Calculated properties

We ran r2SCAN+rVV10 on the (21-30) surface plane of hexagonal cadmium(II) sulfide (CdS) in P63mc (terminated by half a plane of CdS, with CdS beneath) and found that its calculated surface bandgap E_g is 1.33 eV.